Computed values

- orthorhombic EuBiW2O9 (space group Pnma, no. 62): r²SCAN+D4 conventional cell volume (52 atoms) 725.9 Å³
- cubic Hf3Zr (space group Pm-3m, no. 221): MACE-MPA-0 (machine-learned potential) conventional cell volume 89.99 Å³, number of formula units Z 1, volume per atom 22.50 Å³
- monoclinic Zr2MoWO10 (space group Cm, no. 8): DFT (r2SCAN) conventional cell volume (28 atoms) 380.6 Å³
- Al4P3As (space group P-4m2): hybrid DFT (HSE06) conventional cell volume (8 atoms) 168.3 Å³, volume per atom 21.03 Å³
- tetragonal BaBiO2I (space group I41/amd, no. 141): HSE06+D3 conventional cell volume (Z = 8) 954.0 Å³
- zinc-blende AlSb: r²SCAN+D3(BJ)-ATM+SOC conventional cell volume (Z = 4) 232.9 Å³
- LiGe3Te4 (space group Pm-3m): r²SCAN+rVV10 conventional cell volume 201.3 Å³, number of atoms in the cell 8
- orthorhombic CoCuPd8 (space group Cmmm, no. 65): HSEsol conventional cell volume 279.6 Å³, number of formula units Z 2
- orthorhombic ZnGaSbTe (space group Pmm2, no. 25): r²SCAN+rVV10 conventional cell volume (Z = 3) 339.7 Å³
- hexagonal MnGa2In6 (space group P-62m, no. 189): DFT (r2SCAN) conventional cell volume 207.3 Å³, number of formula units Z 1
- monoclinic TiBi2FeO6 (space group C2/m, no. 12): DFT (PBEsol) conventional cell volume 234.3 Å³, number of formula units Z 2
- hcp Mg: revPBE conventional cell volume (2 atoms) 46.84 Å³, volume per atom 23.42 Å³